Task: estimate the SOGGA result for Al2 W1 Zn1 (I-4m2).
Answer: volume of the conventional unit cell (8 atoms) 114.7 Å³ and volume per atom 14.34 Å³